NbS2 (P-6m2) | r2SCAN+D3(BJ) | unit-cell volume (Z = 4): 231.7 Å³
Na$_2$Ge$_4$O$_9$ (Pca2$_1$) | HISS | unit-cell volume (60 atoms): 730.5 Å³
Bi (C2/m) | CHGNet 0.3.0 (machine-learned potential) (remark: doubtful) | unit-cell volume (4 atoms): 135.5 Å³
RbPt$_5$Ge$_3$ (Cmcm) | r2SCAN meta-GGA | unit-cell volume (36 atoms): 677.9 Å³
Co$_4$Rh (I4/m) | DFT (PBEsol) | unit-cell volume (10 atoms): 112.3 Å³
C$_{10}$H$_{10}$N$_2$O$_7$S$_2$Zn$_2$ (C2/c) | r2SCAN+rVV10 | unit-cell volume: 1437 Å³ | number of atoms in the cell: 132
Ru$_2$PtPdSi$_4$ (Pm) | MACE-MPA-0 (machine-learned potential) | unit-cell volume: 115.3 Å³ | number of formula units Z: 1
D019 MoRh$_3$ (P6$_3$/mmc) | r2SCAN meta-GGA | unit-cell volume (Z = 2): 112.0 Å³
ordered CaZr$_{0.5}$Ti$_{0.5}$O$_3$ (Fm$\bar{3}$m) | LAK | unit-cell volume (40 atoms): 515.4 Å³
Hf$_6$NbN$_7$ (R$\bar{3}$) | r2SCAN meta-GGA | unit-cell volume (hexagonal axes, 42 atoms): 482.6 Å³
Cu2HgSiSeS2Te (Cm) | r2SCAN meta-GGA | unit-cell volume: 354.9 Å³ | number of atoms in the cell: 16 | volume per atom: 22.18 Å³
Sr$_2$YNpO$_6$ (P2$_1$/c) | r2SCAN+U | unit-cell volume: 305.2 Å³ | number of atoms in the cell: 20
Cs$_2$SbF$_5$ (Cmcm) | r2SCAN+rVV10 | unit-cell volume (32 atoms): 653.8 Å³
K$_4$HfTe$_3$Cl$_2$ (Cmcm) | r2SCAN+rVV10 | unit-cell volume (40 atoms): 1329 Å³
Ti$_3$Nb$_3$Au$_2$ (R32) | r2SCAN+rVV10 | unit-cell volume (hexagonal axes): 405.5 Å³ | number of atoms in the cell: 24 | volume per atom: 16.90 Å³
Y$_3$PSb$_2$ (I4/mmm) | DFT (PBEsol) | unit-cell volume: 316.8 Å³ | number of formula units Z: 2